First-principles data

Formula; Theory; Remark; Result
amorphous La₂O₃-Nb₂O₅-BaO (molar ratio 44.2:32.7:23); r2SCAN+rVV10; a learned potential made the glass; "harmonic vibrational heat capacity per unit mass at 500 K 0.424 J g⁻¹ K⁻¹; harmonic vibrational heat capacity per unit mass at 600 K 0.435 J g⁻¹ K⁻¹"
amorphous SnO₂-In₂O₃-HfO₂-ZnO (molar ratio 57.6:13:19.2:10.2); r2SCAN+rVV10; a learned potential made the glass; "harmonic vibrational heat capacity per unit mass at 500 K 0.412 J g⁻¹ K⁻¹; harmonic vibrational heat capacity per unit mass at 600 K 0.425 J g⁻¹ K⁻¹"
amorphous C₇H₃₄Si₅₉ (2.000 g/cm3); r2SCAN+rVV10; "a learned potential made the glass; the alloy has partly unmixed"; "harmonic vibrational heat capacity per unit mass at 100 K 0.353 J g⁻¹ K⁻¹; harmonic vibrational heat capacity per unit mass at 150 K 0.536 J g⁻¹ K⁻¹; harmonic vibrational heat capacity per unit mass at 200 K 0.681 J g⁻¹ K⁻¹; harmonic vibrational heat capacity per unit mass at 250 K 0.789 J g⁻¹ K⁻¹; harmonic vibrational heat capacity per unit mass at 300 K 0.871 J g⁻¹ K⁻¹; harmonic vibrational heat capacity per unit mass at 400 K 0.983 J g⁻¹ K⁻¹"
amorphous Co₅₀Fe₂₅Si₂₅; r2SCAN; "a learned potential made the glass; some cells are partly ordered"; "harmonic vibrational heat capacity per unit mass at 100 K 0.237 J g⁻¹ K⁻¹; harmonic vibrational heat capacity per unit mass at 150 K 0.335 J g⁻¹ K⁻¹; harmonic vibrational heat capacity per unit mass at 200 K 0.390 J g⁻¹ K⁻¹; harmonic vibrational heat capacity per unit mass at 250 K 0.422 J g⁻¹ K⁻¹; harmonic vibrational heat capacity per unit mass at 300 K 0.442 J g⁻¹ K⁻¹; harmonic vibrational heat capacity per unit mass at 400 K 0.463 J g⁻¹ K⁻¹"
amorphous W₆₈Ti₁₇Al₁₅; r2SCAN; "a learned potential made the glass; some cells are partly ordered"; "harmonic vibrational heat capacity per unit mass at 100 K 0.113 J g⁻¹ K⁻¹; harmonic vibrational heat capacity per unit mass at 150 K 0.142 J g⁻¹ K⁻¹; harmonic vibrational heat capacity per unit mass at 200 K 0.156 J g⁻¹ K⁻¹; harmonic vibrational heat capacity per unit mass at 250 K 0.164 J g⁻¹ K⁻¹; harmonic vibrational heat capacity per unit mass at 300 K 0.169 J g⁻¹ K⁻¹; harmonic vibrational heat capacity per unit mass at 400 K 0.175 J g⁻¹ K⁻¹"
amorphous La₂O₃-Ta₂O₅ (molar ratio 51:49); r2SCAN+rVV10; a learned potential made the glass; "harmonic vibrational heat capacity per unit mass at 100 K 0.146 J g⁻¹ K⁻¹; harmonic vibrational heat capacity per unit mass at 150 K 0.205 J g⁻¹ K⁻¹; harmonic vibrational heat capacity per unit mass at 200 K 0.249 J g⁻¹ K⁻¹; harmonic vibrational heat capacity per unit mass at 250 K 0.281 J g⁻¹ K⁻¹; harmonic vibrational heat capacity per unit mass at 300 K 0.305 J g⁻¹ K⁻¹; harmonic vibrational heat capacity per unit mass at 400 K 0.335 J g⁻¹ K⁻¹"
amorphous La₀.₅₃Al₀.₂₉Sr₀.₁₈O₁.₁N₀.₂₁; r2SCAN+rVV10; a learned potential made the glass; "harmonic vibrational heat capacity per unit mass at 100 K 0.190 J g⁻¹ K⁻¹; harmonic vibrational heat capacity per unit mass at 150 K 0.267 J g⁻¹ K⁻¹; harmonic vibrational heat capacity per unit mass at 200 K 0.323 J g⁻¹ K⁻¹; harmonic vibrational heat capacity per unit mass at 250 K 0.362 J g⁻¹ K⁻¹; harmonic vibrational heat capacity per unit mass at 300 K 0.390 J g⁻¹ K⁻¹; harmonic vibrational heat capacity per unit mass at 400 K 0.425 J g⁻¹ K⁻¹"
amorphous Fe₅₃P₂₀Cr₁₈Zr₉; r2SCAN; a learned potential made the glass; "harmonic vibrational heat capacity per unit mass at 500 K 0.452 J g⁻¹ K⁻¹; harmonic vibrational heat capacity per unit mass at 600 K 0.456 J g⁻¹ K⁻¹"
amorphous Si63Y25Al12 oxynitride with 23% N; r2SCAN+rVV10; a learned potential made the glass; "harmonic vibrational heat capacity per unit mass at 100 K 0.210 J g⁻¹ K⁻¹; harmonic vibrational heat capacity per unit mass at 150 K 0.338 J g⁻¹ K⁻¹; harmonic vibrational heat capacity per unit mass at 200 K 0.445 J g⁻¹ K⁻¹; harmonic vibrational heat capacity per unit mass at 250 K 0.533 J g⁻¹ K⁻¹; harmonic vibrational heat capacity per unit mass at 300 K 0.605 J g⁻¹ K⁻¹; harmonic vibrational heat capacity per unit mass at 400 K 0.709 J g⁻¹ K⁻¹"
amorphous Sb22Ge8S70; r2SCAN+rVV10; a learned potential made the glass; "harmonic vibrational heat capacity per unit mass at 100 K 0.257 J g⁻¹ K⁻¹; harmonic vibrational heat capacity per unit mass at 150 K 0.327 J g⁻¹ K⁻¹; harmonic vibrational heat capacity per unit mass at 200 K 0.368 J g⁻¹ K⁻¹; harmonic vibrational heat capacity per unit mass at 250 K 0.394 J g⁻¹ K⁻¹; harmonic vibrational heat capacity per unit mass at 300 K 0.409 J g⁻¹ K⁻¹; harmonic vibrational heat capacity per unit mass at 400 K 0.427 J g⁻¹ K⁻¹"
amorphous Ta₂O₅-TiO₂-Bi₂O₃-TeO₂ (molar ratio 20.4:40.8:11.2:27.6); r2SCAN+rVV10; a learned potential made the glass; "harmonic vibrational heat capacity per unit mass at 500 K 0.409 J g⁻¹ K⁻¹; harmonic vibrational heat capacity per unit mass at 600 K 0.423 J g⁻¹ K⁻¹"
amorphous Se₅₅As₄₅; r2SCAN+rVV10; a learned potential made the glass; "harmonic vibrational heat capacity per unit mass at 100 K 0.225 J g⁻¹ K⁻¹; harmonic vibrational heat capacity per unit mass at 150 K 0.269 J g⁻¹ K⁻¹; harmonic vibrational heat capacity per unit mass at 200 K 0.290 J g⁻¹ K⁻¹; harmonic vibrational heat capacity per unit mass at 250 K 0.301 J g⁻¹ K⁻¹; harmonic vibrational heat capacity per unit mass at 300 K 0.307 J g⁻¹ K⁻¹; harmonic vibrational heat capacity per unit mass at 400 K 0.314 J g⁻¹ K⁻¹"
amorphous Se₅₃Ge₂₉Si₁₈; r2SCAN+rVV10; a learned potential made the glass; "harmonic vibrational heat capacity per unit mass at 500 K 0.355 J g⁻¹ K⁻¹; harmonic vibrational heat capacity per unit mass at 600 K 0.359 J g⁻¹ K⁻¹"
amorphous ZrO₂-Y₂O₃-HfO₂ (molar ratio 78.2:11.7:10.1); r2SCAN+rVV10; a learned potential made the glass; "harmonic vibrational heat capacity per unit mass at 100 K 0.169 J g⁻¹ K⁻¹; harmonic vibrational heat capacity per unit mass at 150 K 0.264 J g⁻¹ K⁻¹; harmonic vibrational heat capacity per unit mass at 200 K 0.338 J g⁻¹ K⁻¹; harmonic vibrational heat capacity per unit mass at 250 K 0.391 J g⁻¹ K⁻¹; harmonic vibrational heat capacity per unit mass at 300 K 0.429 J g⁻¹ K⁻¹; harmonic vibrational heat capacity per unit mass at 400 K 0.477 J g⁻¹ K⁻¹"
amorphous H₃₆N₂₁Si₄₃ (2.066 g/cm3); r2SCAN+rVV10; a learned potential made the glass; "harmonic vibrational heat capacity per unit mass at 100 K 0.277 J g⁻¹ K⁻¹; harmonic vibrational heat capacity per unit mass at 150 K 0.452 J g⁻¹ K⁻¹; harmonic vibrational heat capacity per unit mass at 200 K 0.611 J g⁻¹ K⁻¹; harmonic vibrational heat capacity per unit mass at 250 K 0.749 J g⁻¹ K⁻¹; harmonic vibrational heat capacity per unit mass at 300 K 0.865 J g⁻¹ K⁻¹; harmonic vibrational heat capacity per unit mass at 400 K 1.04 J g⁻¹ K⁻¹"
amorphous TiO₂-Al₂O₃ (molar ratio 71.8:28.2); r2SCAN+rVV10; a learned potential made the glass; "harmonic vibrational heat capacity per unit mass at 500 K 0.885 J g⁻¹ K⁻¹; harmonic vibrational heat capacity per unit mass at 600 K 0.925 J g⁻¹ K⁻¹"
amorphous HfO₂-La₂O₃-SrO-SiO₂ (molar ratio 64.4:13:12.4:10.2); r2SCAN+rVV10; a learned potential made the glass; "harmonic vibrational heat capacity per unit mass at 100 K 0.140 J g⁻¹ K⁻¹; harmonic vibrational heat capacity per unit mass at 150 K 0.201 J g⁻¹ K⁻¹; harmonic vibrational heat capacity per unit mass at 200 K 0.247 J g⁻¹ K⁻¹; harmonic vibrational heat capacity per unit mass at 250 K 0.281 J g⁻¹ K⁻¹; harmonic vibrational heat capacity per unit mass at 300 K 0.306 J g⁻¹ K⁻¹; harmonic vibrational heat capacity per unit mass at 400 K 0.338 J g⁻¹ K⁻¹"
amorphous S₃₉Ge₂₂Sb₂₀Se₁₉; r2SCAN+rVV10; a learned potential made the glass; "harmonic vibrational heat capacity per unit mass at 500 K 0.357 J g⁻¹ K⁻¹; harmonic vibrational heat capacity per unit mass at 600 K 0.360 J g⁻¹ K⁻¹"
amorphous Zr73Si27 oxide; r2SCAN+rVV10; a learned potential made the glass; "harmonic vibrational heat capacity per unit mass at 100 K 0.189 J g⁻¹ K⁻¹; harmonic vibrational heat capacity per unit mass at 150 K 0.298 J g⁻¹ K⁻¹; harmonic vibrational heat capacity per unit mass at 200 K 0.385 J g⁻¹ K⁻¹; harmonic vibrational heat capacity per unit mass at 250 K 0.451 J g⁻¹ K⁻¹; harmonic vibrational heat capacity per unit mass at 300 K 0.502 J g⁻¹ K⁻¹; harmonic vibrational heat capacity per unit mass at 400 K 0.569 J g⁻¹ K⁻¹"
amorphous SnO₂-In₂O₃ (28.2 mol% In₂O₃, balance SnO₂); r2SCAN+rVV10; a learned potential made the glass; "harmonic vibrational heat capacity per unit mass at 100 K 0.157 J g⁻¹ K⁻¹; harmonic vibrational heat capacity per unit mass at 150 K 0.233 J g⁻¹ K⁻¹; harmonic vibrational heat capacity per unit mass at 200 K 0.291 J g⁻¹ K⁻¹; harmonic vibrational heat capacity per unit mass at 250 K 0.335 J g⁻¹ K⁻¹; harmonic vibrational heat capacity per unit mass at 300 K 0.366 J g⁻¹ K⁻¹; harmonic vibrational heat capacity per unit mass at 400 K 0.406 J g⁻¹ K⁻¹"
amorphous SiO₂-Al₂O₃-TiO₂-P₂O₅ (molar ratio 45.6:22.2:27.8:4.4); r2SCAN+rVV10; a learned potential made the glass; "harmonic vibrational heat capacity per unit mass at 500 K 0.935 J g⁻¹ K⁻¹; harmonic vibrational heat capacity per unit mass at 600 K 0.989 J g⁻¹ K⁻¹"
amorphous C82Si18 at 2.931 g/cm³; r2SCAN+rVV10; a learned potential made the glass; "harmonic vibrational heat capacity per unit mass at 100 K 0.124 J g⁻¹ K⁻¹; harmonic vibrational heat capacity per unit mass at 150 K 0.272 J g⁻¹ K⁻¹; harmonic vibrational heat capacity per unit mass at 200 K 0.430 J g⁻¹ K⁻¹; harmonic vibrational heat capacity per unit mass at 250 K 0.583 J g⁻¹ K⁻¹; harmonic vibrational heat capacity per unit mass at 300 K 0.724 J g⁻¹ K⁻¹; harmonic vibrational heat capacity per unit mass at 400 K 0.956 J g⁻¹ K⁻¹"
amorphous Zr83Hf10Al7 oxide; r2SCAN+rVV10; a learned potential made the glass; "harmonic vibrational heat capacity per unit mass at 100 K 0.166 J g⁻¹ K⁻¹; harmonic vibrational heat capacity per unit mass at 150 K 0.264 J g⁻¹ K⁻¹; harmonic vibrational heat capacity per unit mass at 200 K 0.341 J g⁻¹ K⁻¹; harmonic vibrational heat capacity per unit mass at 250 K 0.397 J g⁻¹ K⁻¹; harmonic vibrational heat capacity per unit mass at 300 K 0.438 J g⁻¹ K⁻¹; harmonic vibrational heat capacity per unit mass at 400 K 0.490 J g⁻¹ K⁻¹"
amorphous As₅₀S₅₀; r2SCAN+rVV10; a learned potential made the glass; "harmonic vibrational heat capacity per unit mass at 100 K 0.267 J g⁻¹ K⁻¹; harmonic vibrational heat capacity per unit mass at 150 K 0.341 J g⁻¹ K⁻¹; harmonic vibrational heat capacity per unit mass at 200 K 0.384 J g⁻¹ K⁻¹; harmonic vibrational heat capacity per unit mass at 250 K 0.409 J g⁻¹ K⁻¹; harmonic vibrational heat capacity per unit mass at 300 K 0.425 J g⁻¹ K⁻¹; harmonic vibrational heat capacity per unit mass at 400 K 0.442 J g⁻¹ K⁻¹"